1. Sc6InBi2S3 (C2/m): DFT (r2SCAN) unit cell volume (24 atoms) 515.7 Å³
2. CaCu2S2 (P-3m1): DFT (r2SCAN) conventional cell volume (5 atoms) 85.55 Å³, volume per atom 17.11 Å³
3. cubic Mn2O7Ta2 (Fd-3m, #227): MACE-MPA-0 (machine-learned potential) (remark: not the ground state) volume of the unit cell 1116 Å³, number of atoms in the cell 88
4. trigonal NiPdSi (P3m1, #156): DFT (PBEsol) volume of the unit cell 75.73 Å³, number of atoms in the cell 6
5. tetragonal GaIn2Zr5 (I4/mcm, #140): DFT (r2SCAN) unit cell volume (32 atoms) 695.1 Å³, volume per atom 21.72 Å³
6. Au2ZnSn2 (P21/m): DFT (r2SCAN) unit-cell volume (10 atoms) 210.4 Å³
7. TlBi24Ga7O48 (Cm): r²SCANh unit cell volume (160 atoms) 2483 Å³
8. hexagonal AsAuSr (P63/mmc, #194): PET-OMAD-S (machine-learned potential) cell volume V 144.5 Å³, number of formula units Z 2, volume per atom 24.09 Å³